First-principles data

When Fe₂Mn₃O₅ [R3̄m] is calculated with PBE+U (remark: another spin order may be lower), the M_tot is 23.01 μB per formula unit. When W₂ZnO₆ [Cc] is calculated with r²SCAN+U, the net moment per formula unit is 1.00 μB.